Simulation summary

| compound | symmetry | theory | remark | result | expt. |
|---|---|---|---|---|---|
| InAsSe | Pnma | r2SCAN+rVV10 | - | lattice thermal conductivity along the a axis at 300 K from the Boltzmann transport equation with r2SCAN 4.16 W m⁻¹ K⁻¹; lattice thermal cond. κ_latt ∥ b (T = 300 K, r2SCAN, Boltzmann eq.) 10.81 W m⁻¹ K⁻¹; κph ∥ c (300 K, BTE, r2SCAN) 0.94 W m⁻¹ K⁻¹; phonon mean free path at 50% cumulative lattice thermal conductivity at 300 K (BTE, r2SCAN) 49.2 nm; isotope-pure κph at T = 300 K, averaged over directions (BTE, r2SCAN) 5.34 W m⁻¹ K⁻¹; proportion of heat-carrying phonon scattering due to four-phonon interactions in an r2SCAN BTE calculation at 300 K 10.0 % | - |
| tetragonal LaOF | - | r2SCAN | - | lattice thermal conductivity along the a axis at 300 K from the Boltzmann transport equation with r2SCAN 8.40 W m⁻¹ K⁻¹; lattice thermal cond. κ_latt ∥ b (T = 300 K, r2SCAN, Boltzmann eq.) 8.40 W m⁻¹ K⁻¹; κph ∥ c (300 K, BTE, r2SCAN) 4.78 W m⁻¹ K⁻¹; phonon mean free path at 50% cumulative lattice thermal conductivity at 300 K (BTE, r2SCAN) 16.3 nm; isotope-pure κph at T = 300 K, averaged over directions (BTE, r2SCAN) 7.20 W m⁻¹ K⁻¹; proportion of heat-carrying phonon scattering due to four-phonon interactions in an r2SCAN BTE calculation at 300 K 6.0 % | - |
| Al2Si2O7 | C2/c | r2SCAN+rVV10 | - | lattice thermal conductivity along the a axis at 300 K from the Boltzmann transport equation with r2SCAN 20.61 W m⁻¹ K⁻¹; lattice thermal cond. κ_latt ∥ b (T = 300 K, r2SCAN, Boltzmann eq.) 20.75 W m⁻¹ K⁻¹; κph ∥ c (300 K, BTE, r2SCAN) 23.64 W m⁻¹ K⁻¹; phonon mean free path at 50% cumulative lattice thermal conductivity at 300 K (BTE, r2SCAN) 136.3 nm; isotope-pure κph at T = 300 K, averaged over directions (BTE, r2SCAN) 21.85 W m⁻¹ K⁻¹; proportion of heat-carrying phonon scattering due to four-phonon interactions in an r2SCAN BTE calculation at 300 K 7.3 % | - |
| SnGeTe2 | P2_1/m | r2SCAN+rVV10 | - | lattice thermal conductivity along the a axis at 300 K from the Boltzmann transport equation with r2SCAN 0.61 W m⁻¹ K⁻¹; lattice thermal cond. κ_latt ∥ b (T = 300 K, r2SCAN, Boltzmann eq.) 2.95 W m⁻¹ K⁻¹; κph ∥ c (300 K, BTE, r2SCAN) 1.43 W m⁻¹ K⁻¹; phonon mean free path at 50% cumulative lattice thermal conductivity at 300 K (BTE, r2SCAN) 12.2 nm; isotope-pure κph at T = 300 K, averaged over directions (BTE, r2SCAN) 1.71 W m⁻¹ K⁻¹; proportion of heat-carrying phonon scattering due to four-phonon interactions in an r2SCAN BTE calculation at 300 K 19.0 % | - |
| Sn3GeO8 | Immm | r2SCAN | - | lattice thermal conductivity along the a axis at 300 K from the Boltzmann transport equation with r2SCAN 34.51 W m⁻¹ K⁻¹; lattice thermal cond. κ_latt ∥ b (T = 300 K, r2SCAN, Boltzmann eq.) 22.19 W m⁻¹ K⁻¹; κph ∥ c (300 K, BTE, r2SCAN) 22.99 W m⁻¹ K⁻¹; phonon mean free path at 50% cumulative lattice thermal conductivity at 300 K (BTE, r2SCAN) 65.4 nm; isotope-pure κph at T = 300 K, averaged over directions (BTE, r2SCAN) 27.66 W m⁻¹ K⁻¹; proportion of heat-carrying phonon scattering due to four-phonon interactions in an r2SCAN BTE calculation at 300 K 3.2 % | - |
| Zn3BeS4 | R3m | r2SCAN | - | lattice thermal conductivity along the a axis at 300 K from the Boltzmann transport equation with r2SCAN 19.30 W m⁻¹ K⁻¹; lattice thermal cond. κ_latt ∥ b (T = 300 K, r2SCAN, Boltzmann eq.) 19.30 W m⁻¹ K⁻¹; κph ∥ c (300 K, BTE, r2SCAN) 16.86 W m⁻¹ K⁻¹; phonon mean free path at 50% cumulative lattice thermal conductivity at 300 K (BTE, r2SCAN) 157.8 nm; isotope-pure κph at T = 300 K, averaged over directions (BTE, r2SCAN) 19.77 W m⁻¹ K⁻¹; proportion of heat-carrying phonon scattering due to four-phonon interactions in an r2SCAN BTE calculation at 300 K 10.7 % | - |
| Tb2MgSe4 | Fd-3m | r2SCAN | - | lattice thermal conductivity along the a axis at 300 K from the Boltzmann transport equation with r2SCAN 4.72 W m⁻¹ K⁻¹; lattice thermal cond. κ_latt ∥ b (T = 300 K, r2SCAN, Boltzmann eq.) 4.72 W m⁻¹ K⁻¹; κph ∥ c (300 K, BTE, r2SCAN) 4.72 W m⁻¹ K⁻¹; phonon mean free path at 50% cumulative lattice thermal conductivity at 300 K (BTE, r2SCAN) 111.5 nm; isotope-pure κph at T = 300 K, averaged over directions (BTE, r2SCAN) 4.78 W m⁻¹ K⁻¹; proportion of heat-carrying phonon scattering due to four-phonon interactions in an r2SCAN BTE calculation at 300 K 11.0 % | - |
| ilmenite-type CuVO3 | R-3 | r2SCAN | - | lattice thermal conductivity along the a axis at 300 K from the Boltzmann transport equation with r2SCAN 4.72 W m⁻¹ K⁻¹; lattice thermal cond. κ_latt ∥ b (T = 300 K, r2SCAN, Boltzmann eq.) 4.72 W m⁻¹ K⁻¹; κph ∥ c (300 K, BTE, r2SCAN) 2.76 W m⁻¹ K⁻¹; phonon mean free path at 50% cumulative lattice thermal conductivity at 300 K (BTE, r2SCAN) 17.9 nm; isotope-pure κph at T = 300 K, averaged over directions (BTE, r2SCAN) 4.08 W m⁻¹ K⁻¹; proportion of heat-carrying phonon scattering due to four-phonon interactions in an r2SCAN BTE calculation at 300 K 19.2 % | - |
| ZnBe3Se4 | P-43m | r2SCAN | - | lattice thermal conductivity along the a axis at 300 K from the Boltzmann transport equation with r2SCAN 28.81 W m⁻¹ K⁻¹; lattice thermal cond. κ_latt ∥ b (T = 300 K, r2SCAN, Boltzmann eq.) 28.81 W m⁻¹ K⁻¹; κph ∥ c (300 K, BTE, r2SCAN) 28.81 W m⁻¹ K⁻¹; phonon mean free path at 50% cumulative lattice thermal conductivity at 300 K (BTE, r2SCAN) 166.9 nm; isotope-pure κph at T = 300 K, averaged over directions (BTE, r2SCAN) 33.06 W m⁻¹ K⁻¹; proportion of heat-carrying phonon scattering due to four-phonon interactions in an r2SCAN BTE calculation at 300 K 6.1 % | - |
| AgHg2AlTe4 | I-42m | r2SCAN+rVV10 | - | lattice thermal conductivity along the a axis at 300 K from the Boltzmann transport equation with r2SCAN 0.59 W m⁻¹ K⁻¹; lattice thermal cond. κ_latt ∥ b (T = 300 K, r2SCAN, Boltzmann eq.) 0.59 W m⁻¹ K⁻¹; κph ∥ c (300 K, BTE, r2SCAN) 0.44 W m⁻¹ K⁻¹; phonon mean free path at 50% cumulative lattice thermal conductivity at 300 K (BTE, r2SCAN) 14.2 nm; isotope-pure κph at T = 300 K, averaged over directions (BTE, r2SCAN) 0.54 W m⁻¹ K⁻¹; proportion of heat-carrying phonon scattering due to four-phonon interactions in an r2SCAN BTE calculation at 300 K 41.4 % | - |
| stannite CuZn2InS4 | - | r2SCAN+rVV10 | - | lattice thermal conductivity along the a axis at 300 K from the Boltzmann transport equation with r2SCAN 14.37 W m⁻¹ K⁻¹; lattice thermal cond. κ_latt ∥ b (T = 300 K, r2SCAN, Boltzmann eq.) 14.37 W m⁻¹ K⁻¹; κph ∥ c (300 K, BTE, r2SCAN) 13.98 W m⁻¹ K⁻¹; phonon mean free path at 50% cumulative lattice thermal conductivity at 300 K (BTE, r2SCAN) 214.8 nm; isotope-pure κph at T = 300 K, averaged over directions (BTE, r2SCAN) 14.48 W m⁻¹ K⁻¹; relative weight of four-phonon processes in the scattering of heat-conducting phonons at 300 K from r2SCAN with van der Waals interactions 19.3 % | - |
| AgCu2PS4 | Pmn2_1 | r2SCAN | - | lattice thermal conductivity along the a axis at 300 K from the Boltzmann transport equation with r2SCAN 1.32 W m⁻¹ K⁻¹; lattice thermal cond. κ_latt ∥ b (T = 300 K, r2SCAN, Boltzmann eq.) 1.17 W m⁻¹ K⁻¹; κph ∥ c (300 K, BTE, r2SCAN) 1.28 W m⁻¹ K⁻¹; phonon mean free path at 50% cumulative lattice thermal conductivity at 300 K (BTE, r2SCAN) 67.9 nm; isotope-pure κph at T = 300 K, averaged over directions (BTE, r2SCAN) 1.26 W m⁻¹ K⁻¹; proportion of heat-carrying phonon scattering due to four-phonon interactions in an r2SCAN BTE calculation at 300 K 19.0 % | - |
| In2SnS | I-42d | r2SCAN | without scattering by electrons | lattice thermal conductivity along the a axis at 300 K from the Boltzmann transport equation with r2SCAN 4.42 W m⁻¹ K⁻¹; lattice thermal cond. κ_latt ∥ b (T = 300 K, r2SCAN, Boltzmann eq.) 4.42 W m⁻¹ K⁻¹; κph ∥ c (300 K, BTE, r2SCAN) 4.13 W m⁻¹ K⁻¹; isotope-pure κph at T = 300 K, averaged over directions (BTE, r2SCAN) 4.36 W m⁻¹ K⁻¹; lattice contribution to the thermal conductivity at 300 K, maximized over direction (Boltzmann equation, r2SCAN functional) 4.42 W m⁻¹ K⁻¹ | - |
| Rb2Tl2HgMn5Te8 | Pba2 | r2SCAN+rVV10 | without scattering by spins | lattice thermal conductivity along the a axis at 300 K from the Boltzmann transport equation with r2SCAN 0.30 W m⁻¹ K⁻¹; lattice thermal cond. κ_latt ∥ b (T = 300 K, r2SCAN, Boltzmann eq.) 0.24 W m⁻¹ K⁻¹; κph ∥ c (300 K, BTE, r2SCAN) 0.15 W m⁻¹ K⁻¹; isotope-pure κph at T = 300 K, averaged over directions (BTE, r2SCAN) 0.23 W m⁻¹ K⁻¹; lattice contribution to the thermal conductivity at 300 K, maximized over direction (Boltzmann equation, r2SCAN functional) 0.30 W m⁻¹ K⁻¹ | - |
| epsilon-InSe | - | r2SCAN+rVV10 | - | lattice thermal conductivity along the a axis at 300 K from the Boltzmann transport equation with r2SCAN 11.48 W m⁻¹ K⁻¹; lattice thermal cond. κ_latt ∥ b (T = 300 K, r2SCAN, Boltzmann eq.) 11.48 W m⁻¹ K⁻¹; κph ∥ c (300 K, BTE, r2SCAN) 1.47 W m⁻¹ K⁻¹; phonon mean free path at 50% cumulative lattice thermal conductivity at 300 K (BTE, r2SCAN) 85.7 nm; isotope-pure κph at T = 300 K, averaged over directions (BTE, r2SCAN) 8.30 W m⁻¹ K⁻¹; proportion of heat-carrying phonon scattering due to four-phonon interactions in an r2SCAN BTE calculation at 300 K 15.0 % | InSe (γ, R3m): thermal conductivity 10.42 W/(m K) (in the basal plane), thermal conductivity 1.74 W/(m K) (along c) |